At the r²SCAN level, Hf6SnSb (space group Pm-3, no. 200) shows a volume of the conventional unit cell of 171.8 Å³ and a number of atoms in the cell of 8.

According to r²SCAN, Cs2Zn3Cd5P2As4 (space group Fmm2, no. 42) has a cell volume of 1648 Å³, a number of atoms in the cell of 64 and a volume per atom of 25.75 Å³.

According to r²SCAN, Zr3Al2 (space group P42/mnm, no. 136) has a unit cell volume of 409.4 Å³ and a number of formula units Z of 4.

At the GGA-PBEsol level, cubic BaTiO3 (space group Pm-3m) shows a volume of the conventional unit cell of 63.00 Å³ and a number of atoms in the cell of 5.

According to r²SCAN, HfNb2C (space group Cmmm, no. 65) has a unit cell volume (Z = 2) of 128.7 Å³ and a volume per atom of 16.09 Å³.

According to r²SCAN, ScPtGa (space group P-62m, no. 189) has a conventional cell volume (Z = 3) of 155.2 Å³.

According to LAK, LiMgP (space group Fddd) has a cell volume (48 atoms) of 867.8 Å³ and a volume per atom of 18.08 Å³.

According to PET-MAD-S 1.6 (machine-learned potential), AgInTe2O8 (space group C2/m) (remark: doubtful: it relaxed to a cell whose proportions differ from the given one's by over 8%) has a conventional cell volume of 383.9 Å³ and a number of atoms in the cell of 24.

According to HSE, RbOs2O6 (space group Fd-3m, no. 227) has a volume of the conventional unit cell (Z = 8) of 1031 Å³.

At the BEEF-vdW level, TaW7 (space group Im-3m) shows a conventional cell volume of 261.6 Å³ and a number of atoms in the cell of 16.

According to r²SCAN, YRuSi3 (space group I4mm, no. 107) has a unit cell volume (Z = 2) of 169.5 Å³ and a volume per atom of 16.95 Å³.

At the CHGNet 0.3.0 (machine-learned potential) level, Fe (space group Fm-3m, no. 225) shows a conventional cell volume (4 atoms) of 42.71 Å³.

At the r²SCAN level, ZrNb2P (space group Cmcm, no. 63) shows a unit-cell volume (Z = 4) of 283.4 Å³.

According to HSE, AlB2-type LuB2 (space group P6/mmm) has a cell volume of 33.75 Å³ and a number of atoms in the cell of 3.

According to GGA-PBEsol, Sr2AuSb (space group Fm-3m, no. 225) has a conventional cell volume (Z = 4) of 467.9 Å³ and a volume per atom of 29.25 Å³.

At the LDA level, NbSnS4 (space group Pmmn, no. 59) shows a unit cell volume of 241.7 Å³ and a number of formula units Z of 2.

At the GGA-PBEsol level, Ba2ZnV2O8 (space group P21/c, no. 14) shows a cell volume of 773.8 Å³ and a number of formula units Z of 4.

According to r²SCAN, LaGaAl (space group C2/m, no. 12) has a volume of the unit cell (12 atoms) of 280.2 Å³.

According to r²SCAN, Sr7Mg16CdO24 (space group Fmm2, no. 42) has a unit-cell volume of 2323 Å³ and a number of formula units Z of 4.

At the HSE level, Hf2InN (space group R-3m) shows a unit-cell volume (hexagonal axes) of 201.4 Å³ and a number of formula units Z of 3.

According to LAK, alpha-AgGaO2 has a volume of the unit cell (hexagonal axes) of 150.6 Å³, a number of atoms in the cell of 12 and a volume per atom of 12.55 Å³.

According to GGA-PBE, Ni2MnIn (space group Pm-3m) has a unit-cell volume of 223.4 Å³ and a number of atoms in the cell of 16.

According to r²SCAN, Cs2RbTlPd2S4 (space group Cm) has a conventional cell volume of 565.6 Å³ and a number of atoms in the cell of 20.

At the GGA-PBEsol level, Ta7NbPb (space group Imm2, no. 44) shows a unit-cell volume of 329.6 Å³ and a number of atoms in the cell of 18.